Calculated properties

[r²SCAN] CKN (space group C2): unit cell volume = 439.0 Å³, number of formula units Z = 8
[PBE+D3(BJ)] β-Mg2Si: unit cell volume (Z = 4) = 246.4 Å³, volume per atom = 20.53 Å³
[MACE-MPA-0 (machine-learned potential)] SeTi (space group P6_3/mmc): unit cell volume (Z = 2) = 69.12 Å³, volume per atom = 17.28 Å³
[GGA-PBE] Cl9Cs3Mo2 (space group R3m): unit cell volume (hexagonal axes) = 1331 Å³, number of formula units Z = 3, volume per atom = 31.70 Å³
[PET-OMAD-S+D3(BJ) (machine-learned potential)] CTe2 (space group Ibam) (remark: doubtful: it relaxed to a cell whose proportions differ from the given one's by over 8%): unit cell volume = 308.0 Å³, number of atoms in the cell = 12
[PET-OMat-S (machine-learned potential)] Au2B2La (space group I4/mmm): unit cell volume = 161.0 Å³, number of atoms in the cell = 10, volume per atom = 16.10 Å³
[r2SCAN+rVV10] Cs8HgIn6Tl4 (space group R3c): unit cell volume (hexagonal axes) = 5116 Å³, number of formula units Z = 6
[HSEsol] As2HfSn2Zr3 (space group P3m1): unit cell volume (8 atoms) = 171.5 Å³, volume per atom = 21.44 Å³
[PET-OMAD-S (machine-learned potential)] AgBr6InK2 (space group Fm-3m): unit cell volume = 1267 Å³, number of formula units Z = 4, volume per atom = 31.68 Å³
[r2SCAN+rVV10] SbScSnTe4 (space group R3m): unit cell volume (hexagonal axes, Z = 3) = 657.9 Å³, volume per atom = 31.33 Å³
[r2SCAN+U+rVV10] MoO4PbSb (space group P4_2/m): unit cell volume = 464.0 Å³, number of formula units Z = 4
[SevenNet-l3i5+D3(BJ) (machine-learned potential)] Mg3ZnO4 (space group C2/m): unit cell volume (16 atoms) = 151.8 Å³
[GGA-PBEsol] Al8LaZr3 (space group P3m1): unit cell volume (Z = 1) = 222.4 Å³
[r2SCAN+rVV10] C6H6Cl2KNO3S (space group P2_1/c): unit cell volume (Z = 4) = 982.4 Å³
[PBE+U] Co2KO4Rb (space group P-1): unit cell volume = 287.8 Å³, number of atoms in the cell = 16
[rVV10] Pb2ZnO2Br2 (space group C2/m): unit cell volume (14 atoms) = 311.1 Å³, volume per atom = 22.22 Å³